First-principles data

[r2SCAN meta-GGA] Ca₂LaN (#129): volume = 29.2 Å³ per atom
[r2SCAN meta-GGA] LaMg2 (P63/mmc): interband ε2 at 0.5 eV = 105, interband ε2 at 0.75 eV = 69, interband ε2 at 1 eV = 40, interband ε2 at 1.25 eV = 32, interband ε2 at 1.5 eV = 25, interband ε2 at 2 eV = 16
[r2SCAN meta-GGA] SrCu₂ZnGa (#44): principal EFG component Vzz at the Sr site = -0.70 ×10²¹ V/m², ηQ(Sr) = 0.65, absolute value of eQV_zz/h at the strontium nucleus = 5.13 MHz, highest Sr NQR frequency = 0.826 MHz, principal EFG component Vzz at the Zn site = 2.78 ×10²¹ V/m², ηQ(Zn) = 0.11
[r2SCAN meta-GGA] Ba7NiIr8F48 (P1): volumetric mass density = 6.27 g cm⁻³, energy relative to competing phases = 29 meV per atom, cohesive energy per atom = 4.44 eV per atom
[r2SCAN meta-GGA] FeRhIr2 (C2/m): density of states at the Fermi level with spin-orbit coupling = 0.80 per eV per atom, cohesive energy per atom with spin-orbit coupling (SOC) = 5.77 eV per atom
[r2SCAN+rVV10 and r2SCAN] C₄H₁₄Cl₂NO₈Sm (#4): electron Fröhlich parameter αe = 6.25, average LO phonon energy = 45 meV
[r2SCAN meta-GGA] Sr₂Pd₃ZnSn₄ (#115): unscreened free-electron (Drude) plasma energy = 4.97 eV, minimum Drude plasma frequency over polarization directions = 3.83 eV, position of the lowest plasmon resonance = 11.91 eV, plasmonic quality factor −ε1/ε2 at 633 nm = 0.62, fraction of incident sunlight absorbed by an opaque specimen = 36 %, luminous transmittance T_lum for a 10 nm thin film = 39 %
[r2SCAN meta-GGA] SrTlO₆I (#149): volumetric mass density = 6.196 g cm⁻³, avg. NN distance rNN = 2.005 angstrom, length of lattice vector a = 5.529 angstrom, unit-cell parameter c = 5.212 angstrom, average Sr-site bond length (6 nearest neighbors) = 2.548 angstrom